First-principles data

Q: What does phonons at Γ and the response to a field (r²SCAN+rVV10) give for Ba3BiN (P63/mmc) (temperature: 600, carriers: holes, doping: 19)?
A: The relative permittivity ε_r (static, AMSET input) is 32.0 and the polar phonon effective energy ħω_eff is 22 meV.